Simulation summary

intermetallic CrRh₄CuGa₂ (#123) by GGA-PBEsol => magnetic moment 0.00 μB per formula unit